Simulation summary

Ta₃TiMo₂Pt₂ (I4mm) / PBEsol / cell volume (Z = 2) 257.8 Å³
Hf2RuNiSi2 (R-3m) / LDA / cell volume (hexagonal axes) 298.7 Å³ / number of formula units Z 3 / volume per atom 16.60 Å³
Cd2Zn4(NH2)3F9 (Cmc21) / HSE06 / cell volume (96 atoms) 1147 Å³
Ti₄IrAg (P4/mmm) / HSE06 / cell volume 97.57 Å³ / number of formula units Z 1